{"compound": "Au2HgSe4Si", "space_group": "#121", "method": "DFT-HSE06", "ΔH_f [eV atom⁻¹]": -0.20}
{"compound": "Cr/6H-SiC(0001)", "method": "r2SCAN with HSE06 band edges", "remark": "this method failed its lab check", "electron injection barrier [eV]": 1.17, "hole injection barrier [eV]": 1.74, "lab value": "Cr on SiC (6H): Schottky barrier for electrons 1.15 eV (ex-situ measurement)"}
{"compound": "Ca3GeSi2O9", "space_group": "P-1", "method": "DFT-r2SCAN", "C24 [GPa]": 2.3, "C25 [GPa]": -0.7, "C26 [GPa]": 2.0, "C34 [GPa]": 3.8, "C35 [GPa]": 12.6, "C36 [GPa]": 2.2}
{"compound": "CIN", "space_group": "#160", "method": "HISS+SOC", "calculated smallest valence-to-conduction band gap at the same k-point [eV]": 6.159, "direction-averaged hole mass m_h (harmonic mean) [m_0]": 1.544}
{"compound": "AgCu4Ti", "space_group": "#216", "method": "DFT-HSE06", "density of states N(E) averaged over approximately E_F ± 0.2 eV [states/eV per atom]": 0.483}
{"compound": "CaCl3K", "space_group": "#221", "method": "r2SCAN+rVV10", "ΔH_f [eV atom⁻¹]": -2.57, "lab value": "CaCl3K (orthorhombic, Pnma): formation enthalpy -1244.3 kJ/mol (298 K)"}
{"compound": "AgAu4Ca2Si3", "space_group": "#115", "method": "DFT-r2SCAN", "atomic volume [A^3/atom]": 19.7}
{"compound": "In4Ir2Zr5", "space_group": "#55", "method": "DFT-r2SCAN", "atomic volume [A^3/atom]": 20.7}
{"compound": "Co2CuNi3", "space_group": "#164", "method": "DFT-r2SCAN", "partial DOS of Co 3d states at E_F per eV and Co atom": 0.94, "partial DOS of Ni 3d states at E_F per eV and Ni atom": 0.75, "partial DOS of Cu 3d states at E_F per eV and Cu atom": 0.26}
{"compound": "O6PRa2Y", "space_group": "#225", "method": "DFT-HSE06", "remark": "doubtful: it includes the strain energy of another functional's geometry", "ΔH_f [eV atom⁻¹]": -2.78}
{"compound": "K2S5Sn2", "space_group": "#15", "method": "r2SCAN+rVV10", "D_calc [g/cc]": 3.36, "E_compound − E_competing phases [meV/atom]": -25, "crystal binding energy relative to isolated atoms [eV atom⁻¹]": 3.62, "lab value": "density 3.35 g/cm³ (monoclinic, X-ray)"}
{"compound": "Br2ErH", "space_group": "#194", "method": "rVV10", "net spin moment [μ_B/atom]": 0.73}